First-principles data

Compound; Symmetry; System; measured; Theory; Result
orthorhombic GeSi2C3; Cmc21; -; -; r2SCAN+rVV10, harmonic; "ratio of the lowest phonon gap's upper edge to its lower (1 if there is no gap) by r2SCAN 1.22; zero-point energy by r2SCAN 104.2 meV per atom; vibrational entropy at 298 K by r2SCAN 60.6 J/(mol K)"
tetragonal ScAg2; I4/mmm; -; -; r2SCAN, harmonic; "ratio of the lowest phonon gap's upper edge to its lower (1 if there is no gap) by r2SCAN 1.22; zero-point energy by r2SCAN 25.2 meV per atom; vibrational entropy at 298 K by r2SCAN 115.5 J/(mol K)"
tetragonal beryllium silicate (Be2SiO4); I-42d; -; Be2SiO4 (phenakite, R-3): standard entropy = 63.4 J/(mol K) (298 K); r2SCAN, harmonic; "ratio of the lowest phonon gap's upper edge to its lower (1 if there is no gap) by r2SCAN 1; zero-point energy by r2SCAN 110.3 meV per atom; vibrational entropy at 298 K by r2SCAN 60.2 J/(mol K)"
rhombohedral V3Ru5CuGe; R3m; element: Ge; -; r2SCAN, harmonic; "ratio of the lowest phonon gap's upper edge to its lower (1 if there is no gap) by r2SCAN 1; zero-point energy by r2SCAN 37.0 meV per atom; vibrational entropy at 298 K by r2SCAN 283 J/(mol K); mean frequency of Ge's vibrations by r2SCAN 202 cm⁻¹; mean force constant of Ge by r2SCAN 190 N/m; root-mean-square displacement of Ge along one axis at 0 K by r2SCAN 0.0359 Å"